First-principles data

With BEEF-vdW, we obtain for TiCr3N4 (space group Pm-3m) (remark: not the ground state) a total spin moment of 7.97 μB/formula unit.
With r2SCAN+rVV10, we obtain for CuZnSn3P5 (space group P1) a total spin moment of 0.00 μB/formula unit.
With PBEsol, we obtain for Li3CrMo2O6 (space group C2/m) (remark: not the ground state) a total spin moment of 1.67 μB/formula unit.
Calculations on Tl2Mn3Se4 (space group C2/m) with r2SCAN yield a total spin moment of 0.00 μB/formula unit.
Calculations on Sr2Mg7As6 (space group R-3) with r2SCAN+rVV10 yield a total spin moment of 0.00 μB/formula unit.
Calculations on cubic boron monoarsenide with B3LYP yield a total spin moment of 0.00 μB/formula unit.
With r2SCAN+rVV10, we obtain for Ba3Sn2O5(OH)4 (space group C2/m) a total spin moment of 0.00 μB/formula unit.
Calculations on CrIrGa (space group P3m1) with r2SCAN+SOC (remark: another spin order may be lower) yield a total spin moment of 3.20 μB/formula unit.
Calculations on GdScWO6 (space group P321) with r2SCAN+U (remark: the magnetic order is undecided) yield a total spin moment of 7.00 μB/formula unit.
With r2SCAN, we obtain for AgAl5S8 (space group R-3m) a total spin moment of 0.00 μB/formula unit.
With r2SCAN+U, we obtain for InPuF6 (space group Fm-3m) a total spin moment of 5.00 μB/formula unit.
With r2SCAN, we obtain for Ba2TaCu3P4 (space group P42/nnm) a total spin moment of 0.00 μB/formula unit.
With r2SCAN, we obtain for Mg8Al15RuO32 (space group R-3m) (remark: the magnetic order is undecided) a total spin moment of 1.00 μB/formula unit.
Calculations on LiFeCrF6 (space group P42nm) with PBE yield a total spin moment of 1.00 μB/formula unit.
With PBEsol, we obtain for MnPd (space group R-3m) (remark: not the ground state) a total spin moment of 4.25 μB/formula unit.
Calculations on C4N4Te (space group P212121) with r2SCAN yield a total spin moment of 0.00 μB/formula unit.